Q: What does r2SCAN with independent particles and HSE06's gap, where absorption reaches 1 per μm give for α-strontium phosphate [R-3m, rhombohedral] (gap: HSE06, wavelength: 589, thickness: 500) (remark: by direct transitions alone, 0.41 eV above the indirect gap)?
A: The absorption onset (α = 1 μm⁻¹) is 7.85 eV.

Task: estimate the r2SCAN with independent particles and HSE06's gap, where absorption reaches 1 per μm result for NdSb3Te6 [R-3m] (remark: by direct transitions alone, 0.30 eV above the indirect gap).
Answer: absorption onset (α = 1 μm⁻¹) 1.10 eV